{"compound": "AgCa₃Ga", "space_group": "Cmcm", "method": "r2SCAN", "shear modulus G [GPa]": 19.1, "elastic modulus [GPa]": 47.6, "Poisson's ratio (μ)": 0.25, "density [g/cc]": 3.51, "bulk modulus [GPa]": 31.3, "AU": 0.42}
{"compound": "Sc₂Zn₆Zr", "space_group": "P6/mmm", "method": "r2SCAN", "shear modulus G [GPa]": 65.0, "elastic modulus [GPa]": 159, "Poisson's ratio (μ)": 0.22, "density [g/cc]": 6.20, "bulk modulus [GPa]": 93.0, "AU": 0.23}